Computed values

According to r²SCAN, AgBiZnF6 (P-31c, No. 163) has an electron density of states mass of 1.1 m_e, an effective density of conduction states at 300 K of 2.8e+19 per cm³, a distance to the next conduction band of 0.34 eV, a hole mass of 15 m_e, a hole density of states mass of 28 m_e and an effective density of valence states at 300 K of 3.7e+21 per cm³. According to r2SCAN+rVV10, ZnSnAs2 (zinc tin diarsenide) (P-4m2, No. 115) (600 K) has a lattice thermal conductivity within one 100 nm grain (a) of 5.2 W/(m K), a lattice thermal conductivity within one 100 nm grain (b) of 5.2 W/(m K) and a lattice thermal conductivity within one 100 nm grain (c) of 4.1 W/(m K). According to r2SCAN+rVV10, NaIn5Te8 (I-4m2, No. 119) has a calculated band gap of 0.44 eV. At the r2SCAN+U level, SrCa7Mn5Ti3O23 (P1) shows a mean Bader charge (Sr) of 1.61 e, a mean Bader charge (Ca) of 1.60 e, a mean Bader charge (Mn) of 1.92 e, a mean Bader charge (Ti) of 2.34 e and a mean Bader charge (O) of -1.28 e. According to r2SCAN with HSE06 band edges, a Zn vacancy (VZn) in ordered Cd0.25Zn0.75O (Pmn21, No. 31) (on the 4b lattice site at 0.25, 0.34, 0.5) has a zero phonon line (electron capture at charge -1) of 0.78 eV, a relaxation energy (electron capture at charge -1) of 0.53 eV, a mean phonon energy (electron capture at charge -1) of 46 meV, a lower bound on the Huang Rhys factor (electron capture at charge -1) of 11.5 and a classical barrier to nonradiative capture (electron capture at charge -1) of 0.03 eV. According to r²SCAN, V2Pt3Zn (P4/mmm, No. 123) has a formation energy of -0.62 eV per atom. At the r²SCAN level, ilmenite-type ZnGeO3 (R-3) (+1.2% biaxial strain in the (0001) plane) shows a lattice constant a of 5.026 Å, a lattice constant c of 13.73 Å, a density of 6.169 g/cm³, a mean distance to the nearest neighbour of 1.908 Å, a shortest distance from Zn to its first shell of neighbours of 2.003 Å and a longest distance from Zn to its first shell of neighbours of 2.003 Å. Experimentally, ZnGeO3 (ilmenite type, high-pressure phase, R-3) has a = 4.957, c = 13.86 Å. At the HSE06+SOC level, conduction-band electrons in ZrMo2O8 (zirconium(IV) molybdate) (P-3m1, No. 164) shows a Seebeck coefficient at 900 K (doping 1e+18 per cm³) of -732 μV/K, a Seebeck coefficient at 900 K (doping 1e+19 per cm³) of -534 μV/K, a Seebeck coefficient at 900 K (doping 1e+20 per cm³) of -337 μV/K and a Seebeck coefficient at 900 K (doping 1e+21 per cm³) of -152 μV/K. At the r²SCAN level, Sr3EuRhO6 (R-3c) shows a hole mass (in the ab plane) of 4.4 m_e and a hole mass (along c) of 4.6 m_e. According to PBEsol, ordered Mg0.5Zn0.5O (P-4m2, No. 115) (uniaxial [001] strain of -1%) has an energy relative to the unstrained cell of 0.221 meV/atom and a uniaxial stress, positive in tension of -0.465 GPa. According to r2SCAN+rVV10, GaHf2Te4 (C2/m, No. 12) has an elastic constant (C11) of 39.2 GPa, an elastic constant (C12) of 17.2 GPa, an elastic constant (C13) of 18.2 GPa, an elastic constant (C22) of 78.2 GPa, an elastic constant (C23) of 18.3 GPa and an elastic constant (C33) of 69.9 GPa. At the GW (G₀W₀@HSE06) level, Zn2PdO4 (Imma) shows a calculated least direct gap of 2.70 eV, a quasiparticle weight at valence top of 0.77, a quasiparticle weight at conduction bottom of 0.80, a calculated band gap with spin-orbit coupling of 2.25 eV and a calculated least direct gap with spin-orbit coupling of 2.71 eV.